Compound & Symmetry & Method & Fröhlich polaron coupling constant α$_e$ of conduction-band electrons & Hole Fröhlich coupling constant α & Fröhlich polaron binding energy for holes [meV] & Optical dielectric constant entering the Fröhlich polaron model & ε$_{static}$ (polaron model input) & Average LO phonon energy [meV] \\
\hline
tetragonal TiCaLi$_2$O$_4$ & I-42m, No. 121 & DFT (r2SCAN) & 5.90 & 5.12 & 408.9 & 3.52 & 10.5 & 73 \\